Computed values

According to PBE, the iridium nickel silicide IrNiSi2 (Pmn2_1, #31) has a unit cell volume of 108.3 Å³, a number of formula units Z of 2 and a volume per atom of 13.54 Å³.
At the r2SCAN level, the La-Cu-In compound LaCu4In (F-43m, #216) shows a unit cell volume of 399.1 Å³ and a number of atoms in the cell of 24.
According to PBE, U4Os7Si6 (Im-3m) has a unit cell volume (Z = 2) of 553.2 Å³.
At the HSE06 level, the strontium zinc copper oxide Sr2ZnCuO4 (Amm2, #38) shows a unit cell volume of 219.7 Å³, a number of formula units Z of 2 and a volume per atom of 13.73 Å³.